Simulation summary

Within r²SCAN + spin-orbit coupling, Ba2RhPt4Sb3 (barium rhodium platinum antimonide) (space group P-4m2) is found to have a MCA constant of -0.75 MJ/m³, a MAE of -1.1 meV per magnetic atom and a spin-only magnetisation of 0.06 T. Within r²SCAN+U+rVV10, O1-nickel dioxide is found to have a shear modulus μ of 54 GPa and an elastic modulus of 134 GPa. Within r²SCAN+rVV10 shifted to the HSE06 gap, Tl2ZnSnSe4 (space group I-42m) is found to have a n∞ of 2.98, an ε∞ of 8.91, a n(589 nm) of 3.59, an optical anisotropy Δn in the long-wavelength limit of 0.168, an optical anisotropy Δn (589 nm) of 0.016 and a lowest photon energy with direct absorption coefficient α_dir ≥ 1 μm⁻¹ of 2.06 eV. MgAg2TiS4 (magnesium silver titanium sulfide) (space group I-42m) was studied in SevenNet-l3i5 (machine-learned potential), where its lowest optical phonon frequency at Γ (imaginary shown as negative) equals 51.39 1/cm. Within r2SCAN, intermetallic Pd3Pt12Ga (space group P4/mmm) is found to have an atomic volume of 15 Å3/atom. Within r2SCAN, LaSc2Au4Al (space group R-3m) is found to have an unscreened Drude plasma frequency ħω_p of 2.53 eV, a lowest principal unscreened plasma frequency of 2.38 eV, a lowest-energy plasmon of 12.41 eV, a plasmonic FOM (−Re ε/Im ε) at 633 nm of 0.73, an αs (opaque sample) of 39 % and a VLT (10 nm film) of 38 %. Within PBEsol+DMFT, intermetallic VPd2Pt (space group P4/mmm) ((100)-plane biaxial strain: -0.8%) is found to have a max. long-lived d moment (PM state) of 1.436 Bohr magnetons, a largest instantaneous d-shell magnetic moment of 2.281 Bohr magnetons and a quasi-particle mass in units of the bare band mass of 2.236. Ag2In2Te3Se (space group C2) was studied in HSE06 + spin-orbit coupling, where its relaxation-time-normalized electrical conductivity of the undoped crystal at 600 K equals 0.0012 ×10¹⁸ per Ω m s and its relaxation-time-normalized electrical conductivity of the undoped crystal at 900 K equals 0.031 ×10¹⁸ per Ω m s.